DFT results

CaAl2Si2-type BaMg2As2 | PW91 | cell volume (5 atoms): 137.1 Å³
In2ScAlO6 (space group R3) | BLYP | unit cell volume (hexagonal axes, 30 atoms): 366.4 Å³ | volume per atom: 12.21 Å³
MgHg3Te4 (space group P-4m2) | DFT (r2SCAN) | unit cell volume: 280.4 Å³ | number of formula units Z: 1
Ru2PtNi (space group Cmmm) | MACE-MPA-0 (machine-learned potential) | cell volume V (8 atoms): 109.8 Å³ | volume per atom: 13.72 Å³
MgHf6N8 (space group Fm-3m) | DFT (r2SCAN) | conventional cell volume (60 atoms): 710.4 Å³ | volume per atom: 11.84 Å³
K2TlIn3Br6 (space group C2) | DFT (r2SCAN) | unit cell volume: 876.5 Å³ | number of atoms in the cell: 24
TaMoN2 (space group P-6m2) | DFT-PBE | unit cell volume (4 atoms): 42.38 Å³ | volume per atom: 10.60 Å³
1T-hafnium disulfide (space group P-3m1) | PBE+D3(BJ) | volume of the unit cell (Z = 1): 64.53 Å³ | volume per atom: 21.51 Å³